Calculated properties

| Compound | System | Functional | Remark | Average distance from the dopant site to its 6 nearest neighbors [Å] | ΔV/V (per-atom volumes) [%] |
|---|---|---|---|---|---|
| orthorhombic LaGaO3 | gallium-site cobalt (Co_Ga), on 1 of 8 sublattice sites | HSE06 | doubtful: the run may have ended in a false, metastable or unconverged electronic or spin state | 1.993 | 0.116 |